Rh2AuZn3 (P4/mmm) by DFT (r2SCAN) => interband ε<sub>2</sub> at 0.5 eV 46, interband ε<sub>2</sub> at 0.75 eV 45, interband ε<sub>2</sub> at 1 eV 33, interband ε<sub>2</sub> at 1.25 eV 26, interband ε<sub>2</sub> at 1.5 eV 25, interband ε<sub>2</sub> at 2 eV 18
orthorhombic Sr<sub>2</sub>MgIr<sub>2</sub>Ga intermetallic (Ibam, orthorhombic) by DFT (r2SCAN) => interband ε<sub>2</sub> at 0.5 eV 56, interband ε<sub>2</sub> at 0.75 eV 42, interband ε<sub>2</sub> at 1 eV 26, interband ε<sub>2</sub> at 1.25 eV 20, interband ε<sub>2</sub> at 1.5 eV 21, interband ε<sub>2</sub> at 2 eV 22
hexagonal LuNiZn<sub>4</sub> intermetallic (P-6m2, hexagonal) by DFT (r2SCAN) => interband ε<sub>2</sub> at 3 eV 12, interband ε<sub>2</sub> at 5 eV 9.2
monoclinic Pd<sub>4</sub>Ag<sub>3</sub>Zn<sub>2</sub> intermetallic (C2/m, monoclinic) by DFT (r2SCAN) => interband ε<sub>2</sub> at 3 eV 9.1, interband ε<sub>2</sub> at 5 eV 4.8
rhombohedral Ni<sub>2</sub>RhSn<sub>4</sub> intermetallic (R-3m, rhombohedral) by DFT (r2SCAN) => interband ε<sub>2</sub> at 0.5 eV 45, interband ε<sub>2</sub> at 0.75 eV 39, interband ε<sub>2</sub> at 1 eV 21, interband ε<sub>2</sub> at 1.25 eV 20, interband ε<sub>2</sub> at 1.5 eV 16, interband ε<sub>2</sub> at 2 eV 18
tetragonal Ta<sub>3</sub>W<sub>2</sub>Mo intermetallic (P4/mmm, tetragonal) by DFT (r2SCAN) => interband ε<sub>2</sub> at 0.5 eV 32, interband ε<sub>2</sub> at 0.75 eV 26, interband ε<sub>2</sub> at 1 eV 24, interband ε<sub>2</sub> at 1.25 eV 24, interband ε<sub>2</sub> at 1.5 eV 25, interband ε<sub>2</sub> at 2 eV 14
monoclinic Ca<sub>3</sub>CuZn intermetallic (C2/m, monoclinic) by DFT (r2SCAN) => interband ε<sub>2</sub> at 0.5 eV 70, interband ε<sub>2</sub> at 0.75 eV 46, interband ε<sub>2</sub> at 1 eV 31, interband ε<sub>2</sub> at 1.25 eV 20, interband ε<sub>2</sub> at 1.5 eV 12, interband ε<sub>2</sub> at 2 eV 5.4
monoclinic La<sub>2</sub>Co<sub>2</sub>Si (lanthanum cobalt silicide) (C2/c, monoclinic) by DFT (r2SCAN) => interband ε<sub>2</sub> at 0.5 eV 59, interband ε<sub>2</sub> at 0.75 eV 47, interband ε<sub>2</sub> at 1 eV 46, interband ε<sub>2</sub> at 1.25 eV 37, interband ε<sub>2</sub> at 1.5 eV 35, interband ε<sub>2</sub> at 2 eV 29
orthorhombic Ca<sub>3</sub>LaTe<sub>4</sub> (calcium lanthanum telluride) (Cmmm, orthorhombic) by r2SCAN+rVV10 => interband ε<sub>2</sub> at 3 eV 1.9, interband ε<sub>2</sub> at 5 eV 7.1
tetragonal CaLa<sub>3</sub>Sn<sub>12</sub> intermetallic (P4/mmm, tetragonal) by DFT (r2SCAN) => interband ε<sub>2</sub> at 3 eV 10, interband ε<sub>2</sub> at 5 eV 6.0
hexagonal Hf<sub>4</sub>C<sub>3</sub>S (P6<sub>3</sub>/mmc, hexagonal) by DFT (r2SCAN) => interband ε<sub>2</sub> at 3 eV 9.6, interband ε<sub>2</sub> at 5 eV 8.5
HfNiPdPt (Pmmm) by DFT (r2SCAN) => interband ε<sub>2</sub> at 0.5 eV 0.03, interband ε<sub>2</sub> at 0.75 eV 1.1, interband ε<sub>2</sub> at 1 eV 7.2, interband ε<sub>2</sub> at 1.25 eV 16, interband ε<sub>2</sub> at 1.5 eV 25, interband ε<sub>2</sub> at 2 eV 41
LaPtAl3 (Pnma) by DFT (r2SCAN) => interband ε<sub>2</sub> at 3 eV 13, interband ε<sub>2</sub> at 5 eV 9.4
tetragonal SrY<sub>3</sub>Zn<sub>4</sub> intermetallic (P4/mmm, tetragonal) by DFT (r2SCAN) => interband ε<sub>2</sub> at 0.5 eV 41, interband ε<sub>2</sub> at 0.75 eV 28, interband ε<sub>2</sub> at 1 eV 17, interband ε<sub>2</sub> at 1.25 eV 16, interband ε<sub>2</sub> at 1.5 eV 16, interband ε<sub>2</sub> at 2 eV 17
Gd3Zn11 (Immm) by DFT (r2SCAN) => interband ε<sub>2</sub> at 3 eV 12, interband ε<sub>2</sub> at 5 eV 7.5
orthorhombic Sc<sub>5</sub>Pd<sub>6</sub>Al intermetallic (Immm, orthorhombic) by DFT (r2SCAN) => interband ε<sub>2</sub> at 3 eV 5.5, interband ε<sub>2</sub> at 5 eV 14